Simulation summary

HfAs8O18 (space group C2/c), C on O's site, site 8f at 0.05 0.46 0.15 by r2SCAN with HSE06 band edges => charge-state transition level (4+/2+) referenced to the VBM 0.98 eV, charge-state transition level (4+/2+) under the CBM 4.16 eV, charge-state transition level (2+/+) referenced to the VBM 1.67 eV, charge-state transition level (2+/+) under the CBM 3.47 eV
Ca₂AgAl₇ (space group P-4m2, no. 115) by PET-MAD-S 1.6 (machine-learned potential) => G_VRH 30.16 GPa, VRH Young's modulus 77.62 GPa, elastic modulus C11 93.03 GPa, elastic modulus C12 34.03 GPa, elastic modulus C13 45.35 GPa, elastic modulus C33 117.0 GPa
Cd3PBrI2 (space group Pm) by PBEsol => lowest ω_opt(Γ) (< 0 if imaginary) 23.64 cm^-1
Y₃RhPt₂GaSn₂ (space group Amm2, no. 38) by r²SCAN => mean Y Bader volume 14.8 Å3, mean Rh Bader volume 21.6 Å3, mean Pt Bader volume 27.8 Å3, mean Ga Bader volume 18.2 Å3, mean Sn Bader volume 23.2 Å3
Ca₂Ir₂ZnIn₃ (space group Cm, no. 8) by r²SCAN => Fermi-level DOS projected onto Ca 3d orbitals (per eV per Ca atom) 0.28, Fermi-level DOS projected onto Ir 5d orbitals (per eV per Ir atom) 0.50, Fermi-level DOS projected onto Zn 3d orbitals (per eV per Zn atom) 0.014, Fermi-level DOS projected onto In 5s orbitals (per eV per In atom) 0.057, Fermi-level DOS projected onto In 5p orbitals (per eV per In atom) 0.46
C12H12I2N2Zn (space group C2/c) by r2SCAN + SOC => valence-band spin-splitting energy 0.00 meV, valence-band spin-splitting coefficient α 0.00 eV Å, conduction-band spin splitting Δ_c 0.00 meV, conduction-band spin-splitting coefficient α 0.00 eV Å
Ba₈PdIn₂ (space group C2/m, no. 12) by r²SCAN => ΔH_f -0.34 eV per atom
GaAs₁₋ₓPₓ (x = 0.875)/GaAs₁₋ₓPₓ (x = 0.6875) heterojunction on GaAs(001) by HSE06 + SOC => ΔE_c (GaAs₀.₃₁₂₅P₀.₆₈₇₅ relative to GaAs₀.₁₂₅P₀.₈₇₅) 0.0931 eV, ΔE_v (GaAs₀.₁₂₅P₀.₈₇₅ relative to GaAs₀.₃₁₂₅P₀.₆₈₇₅) -0.0515 eV, calculated band gap of GaAs₀.₁₂₅P₀.₈₇₅ 1.61 eV, calculated band gap of GaAs₀.₃₁₂₅P₀.₆₈₇₅ 1.66 eV
Ag₂Ga₂S₃Te (space group C2, no. 5), -3% biaxial strain in the (001) plane by HSE06 => calculated smallest valence-to-conduction band gap at the same k-point 2.057 eV, strain-induced change in total energy 10.00 meV per atom, average of the two in-plane principal stresses (tension taken as positive) -2.240 GPa
rhombohedral Bi₂Te₃ (space group R-3m, no. 166), 2D sheet, 3 layers by r2SCAN+D3(BJ) => cleavage energy E_cl 0.32 J m-2
TlSbBr₄ (space group C2/c, no. 15) by r2SCAN+rVV10 => energy separation between the two highest valence bands 0.00 eV
Y2PdPb (space group P21/m) by AM05 (remark: doubtful: it includes the strain energy of another functional's geometry) => ΔH_f -0.71 eV per atom
CaNiSi₄O₁₀ (space group P2, no. 3) by r2SCAN+U => ΔH_f -2.91 eV per atom
MgBeH4 (space group I41/amd) by r²SCAN => electron mass m* in the basal (ab) plane 0.51 m0, electron effective mass along c 0.38 m0
ScHf₂Ga₂ (space group P4/mbm, no. 127) by r²SCAN => Fermi-level density of states 0.69 per eV per atom
Ni₃Mo₂Al (space group P4/mmm, no. 123) by r²SCAN => elastic modulus C33 293.0 GPa, elastic modulus C44 156.5 GPa, Poisson's ratio (Voigt–Reuss–Hill average) 0.299, longitudinal wave velocity of the polycrystalline aggregate 6.485 km s⁻¹, aggregate shear-wave velocity V_S 3.473 km s⁻¹, θ_D from the mean sound velocity 498.0 K
Bi3AsS6 (space group Cmc21) by HSE06 => clamped-ion dielectric permittivity ε(∞) 10.7, refractive index 3.28, refractive index anisotropy (Δn) 0.171, reflectance in the transparent region below the gap 0.283, electronic contribution to the polarizability 46.6 Å³ per formula unit
Ra(OH)At·4H₂O (space group P-1, no. 2) by r2SCAN+rVV10 => mean Ra Bader volume 27.9 Å3, mean O Bader volume 17.9 Å3, mean H Bader volume 2.4 Å3, mean At Bader volume 58.5 Å3
amorphous hafnium-silicon-nitrogen-oxygen (18.2 at.% Hf, 18.2 at.% Si, 18.2 at.% N and 45.5 at.% O), nitrogen self-interstitial, mean over sites by r²SCAN (remark: the same calculation in HSE06 failed its lab check in oxides; a learned potential made the glass) => charge-state transition level (+/0) referenced to the VBM 1.22 eV, acceptor ionization energy (0/-) 1.54 eV, charge-state transition level (-/2-) referenced to the VBM 1.94 eV, charge-state transition level (2-/3-) referenced to the VBM 1.30 eV, charge-state transition level (+/-) referenced to the VBM 1.38 eV, charge-state transition level (0/2-) referenced to the VBM 1.74 eV
ZnS (space group P63mc) by r2SCAN+rVV10 => shear modulus 35 GPa, Young's modulus 93 GPa; vs observed: ZnS (phase not stated): Young's modulus 74.5 GPa (CVD); ZnS (sphalerite, F-43m): shear modulus 32.3 GPa (isotropic polycrystalline average)
amorphous aluminum-oxygen (40 at.% Al and 60 at.% O), barium atom occupying an aluminum site by HSE06 (remark: this method missed its lab check; a learned potential made the glass; only 2 of 6 sites gave a value) => standard deviation over sites of the vertical charge transition level above the VBM, charge -1 to 0 0.10 eV
KPdPSe₄ (space group I4/mcm, no. 140) by r2SCAN+rVV10 => principal EFG component V_zz at the Se site 39.5 ×10²¹ V/m², electric field gradient asymmetry η at the selenium nucleus 0.82
rock-salt MgSe (space group Fm-3m, no. 225), interstitial hydrogen by the study of a defect (r2SCAN+rVV10, against HSE06's band edges, with one trapped carrier's self-interaction removed) => defect formation energy for a midgap Fermi level, minimized over the allowed atomic chemical potentials 2.04 eV
Y₄U₂O₁₁ (space group C2, no. 5) by r2SCAN+U => effective DOS N_v (T = 300 K) 5.1e+20 cm^-3, separation of the two highest valence bands in the VBM spin channel 0.04 eV, ΔE to VB top of opposite spin 1.11 eV